| crystal | space group | functional | ratio of the lowest phonon gap's upper edge to its lower by r2SCAN (1 if there is no gap) | zero-point energy by r2SCAN [meV per atom] | vibrational entropy at 298 K by r2SCAN [J/(mol K)] |
|---|---|---|---|---|---|
| Cd1 Cs1 P1 | P-6m2 | r²SCAN, harmonic | 1.81 | 22.6 | 135.9 |
| BePo | P63mc | r²SCAN, harmonic | 3.19 | 45.9 | 62.2 |